Computed values

Q: What does r2SCAN meta-GGA give for Zr₃CP in #63?
A: The imaginary dielectric function ε_2 (interband only) at 3 eV is 12 and the imaginary dielectric function ε_2 (interband only) at 5 eV is 8.9.

Task: estimate the r2SCAN meta-GGA result for BaPtP₂ in #10.
Answer: imaginary dielectric function ε_2 (interband only) at 0.5 eV 3.6, imaginary dielectric function ε_2 (interband only) at 0.75 eV 3.3, imaginary dielectric function ε_2 (interband only) at 1 eV 2.9, imaginary dielectric function ε_2 (interband only) at 1.25 eV 4.5, imaginary dielectric function ε_2 (interband only) at 1.5 eV 10 and imaginary dielectric function ε_2 (interband only) at 2 eV 16

Q: What does r2SCAN meta-GGA give for Hf₃NiCu₂Zn₃ in #189?
A: The imaginary dielectric function ε_2 (interband only) at 3 eV is 12 and the imaginary dielectric function ε_2 (interband only) at 5 eV is 7.5.

Q: What does r2SCAN meta-GGA give for Nb4Ni4Si7 in I4/mmm?
A: The imaginary dielectric function ε_2 (interband only) at 0.5 eV is 74, the imaginary dielectric function ε_2 (interband only) at 0.75 eV is 61, the imaginary dielectric function ε_2 (interband only) at 1 eV is 39, the imaginary dielectric function ε_2 (interband only) at 1.25 eV is 30, the imaginary dielectric function ε_2 (interband only) at 1.5 eV is 25 and the imaginary dielectric function ε_2 (interband only) at 2 eV is 21.

Q: What does r2SCAN meta-GGA give for Rh₂CuInB in #123?
A: The imaginary dielectric function ε_2 (interband only) at 3 eV is 13 and the imaginary dielectric function ε_2 (interband only) at 5 eV is 9.1.

Q: What does r2SCAN meta-GGA give for Sr₂Pd₄AlGe₃ in #115?
A: The imaginary dielectric function ε_2 (interband only) at 0.5 eV is 84, the imaginary dielectric function ε_2 (interband only) at 0.75 eV is 50, the imaginary dielectric function ε_2 (interband only) at 1 eV is 29, the imaginary dielectric function ε_2 (interband only) at 1.25 eV is 22, the imaginary dielectric function ε_2 (interband only) at 1.5 eV is 17 and the imaginary dielectric function ε_2 (interband only) at 2 eV is 12.

Task: estimate the r2SCAN meta-GGA result for La₂MgNi₂ in #71.
Answer: imaginary dielectric function ε_2 (interband only) at 3 eV 12 and imaginary dielectric function ε_2 (interband only) at 5 eV 4.6

Q: What does r2SCAN meta-GGA give for Ba2Sc2Sn2O in I4/mmm?
A: The imaginary dielectric function ε_2 (interband only) at 0.5 eV is 15, the imaginary dielectric function ε_2 (interband only) at 0.75 eV is 19, the imaginary dielectric function ε_2 (interband only) at 1 eV is 15, the imaginary dielectric function ε_2 (interband only) at 1.25 eV is 13, the imaginary dielectric function ε_2 (interband only) at 1.5 eV is 15 and the imaginary dielectric function ε_2 (interband only) at 2 eV is 9.5.

Q: What does r2SCAN meta-GGA give for Ag₂Au₂Zn₇ in #12?
A: The imaginary dielectric function ε_2 (interband only) at 3 eV is 9.5 and the imaginary dielectric function ε_2 (interband only) at 5 eV is 3.3.

Task: estimate the r2SCAN meta-GGA result for NiPt in #63.
Answer: imaginary dielectric function ε_2 (interband only) at 0.5 eV 92, imaginary dielectric function ε_2 (interband only) at 0.75 eV 60, imaginary dielectric function ε_2 (interband only) at 1 eV 48, imaginary dielectric function ε_2 (interband only) at 1.25 eV 40, imaginary dielectric function ε_2 (interband only) at 1.5 eV 31 and imaginary dielectric function ε_2 (interband only) at 2 eV 27

Task: estimate the r2SCAN meta-GGA result for SmIr₂Ge₂ in #129.
Answer: imaginary dielectric function ε_2 (interband only) at 3 eV 11 and imaginary dielectric function ε_2 (interband only) at 5 eV 8.6

Q: What does r2SCAN meta-GGA give for NbRhPt₃ in #63?
A: The imaginary dielectric function ε_2 (interband only) at 3 eV is 27 and the imaginary dielectric function ε_2 (interband only) at 5 eV is 8.2.

Task: estimate the r2SCAN meta-GGA result for Ta₅Ga₁₃ in #65.
Answer: imaginary dielectric function ε_2 (interband only) at 0.5 eV 22, imaginary dielectric function ε_2 (interband only) at 0.75 eV 17, imaginary dielectric function ε_2 (interband only) at 1 eV 19, imaginary dielectric function ε_2 (interband only) at 1.25 eV 16, imaginary dielectric function ε_2 (interband only) at 1.5 eV 17 and imaginary dielectric function ε_2 (interband only) at 2 eV 21

Q: What does r2SCAN meta-GGA give for CaPt₄Sb₂ in #136?
A: The imaginary dielectric function ε_2 (interband only) at 0.5 eV is 60, the imaginary dielectric function ε_2 (interband only) at 0.75 eV is 72, the imaginary dielectric function ε_2 (interband only) at 1 eV is 35, the imaginary dielectric function ε_2 (interband only) at 1.25 eV is 32, the imaginary dielectric function ε_2 (interband only) at 1.5 eV is 23 and the imaginary dielectric function ε_2 (interband only) at 2 eV is 15.

Task: estimate the r2SCAN meta-GGA result for YAgIn₂ in #123.
Answer: imaginary dielectric function ε_2 (interband only) at 0.5 eV 33, imaginary dielectric function ε_2 (interband only) at 0.75 eV 32, imaginary dielectric function ε_2 (interband only) at 1 eV 25, imaginary dielectric function ε_2 (interband only) at 1.25 eV 21, imaginary dielectric function ε_2 (interband only) at 1.5 eV 23 and imaginary dielectric function ε_2 (interband only) at 2 eV 23

Task: estimate the r2SCAN meta-GGA result for MgNiIrSn in #216.
Answer: imaginary dielectric function ε_2 (interband only) at 0.5 eV 52, imaginary dielectric function ε_2 (interband only) at 0.75 eV 18, imaginary dielectric function ε_2 (interband only) at 1 eV 13, imaginary dielectric function ε_2 (interband only) at 1.25 eV 11, imaginary dielectric function ε_2 (interband only) at 1.5 eV 10 and imaginary dielectric function ε_2 (interband only) at 2 eV 13

Task: estimate the r2SCAN meta-GGA result for CrCo₇ in #187.
Answer: imaginary dielectric function ε_2 (interband only) at 3 eV 17 and imaginary dielectric function ε_2 (interband only) at 5 eV 5.5

Task: estimate the r2SCAN meta-GGA result for Zr₄C₂Bi in #166.
Answer: imaginary dielectric function ε_2 (interband only) at 0.5 eV 57, imaginary dielectric function ε_2 (interband only) at 0.75 eV 49, imaginary dielectric function ε_2 (interband only) at 1 eV 42, imaginary dielectric function ε_2 (interband only) at 1.25 eV 34, imaginary dielectric function ε_2 (interband only) at 1.5 eV 20 and imaginary dielectric function ε_2 (interband only) at 2 eV 14

Task: estimate the r2SCAN meta-GGA result for Ti₂FeRh in #123.
Answer: imaginary dielectric function ε_2 (interband only) at 3 eV 19 and imaginary dielectric function ε_2 (interband only) at 5 eV 11

Q: What does r2SCAN meta-GGA give for CaPt₂Au₄ in #139?
A: The imaginary dielectric function ε_2 (interband only) at 3 eV is 12 and the imaginary dielectric function ε_2 (interband only) at 5 eV is 6.3.

Q: What does r2SCAN meta-GGA give for BaFeGa₃ in #221?
A: The imaginary dielectric function ε_2 (interband only) at 3 eV is 17 and the imaginary dielectric function ε_2 (interband only) at 5 eV is 4.9.

Task: estimate the r2SCAN meta-GGA result for Ti₃C₂ in #70.
Answer: imaginary dielectric function ε_2 (interband only) at 0.5 eV 55, imaginary dielectric function ε_2 (interband only) at 0.75 eV 28, imaginary dielectric function ε_2 (interband only) at 1 eV 25, imaginary dielectric function ε_2 (interband only) at 1.25 eV 24, imaginary dielectric function ε_2 (interband only) at 1.5 eV 22 and imaginary dielectric function ε_2 (interband only) at 2 eV 15

Task: estimate the r2SCAN meta-GGA result for Ca₂Cu₃AgSn₄ in #115.
Answer: imaginary dielectric function ε_2 (interband only) at 3 eV 13 and imaginary dielectric function ε_2 (interband only) at 5 eV 5.5

Task: estimate the r2SCAN+rVV10 result for rhombohedral polonium.
Answer: imaginary dielectric function ε_2 (interband only) at 3 eV 0.04 and imaginary dielectric function ε_2 (interband only) at 5 eV 0.04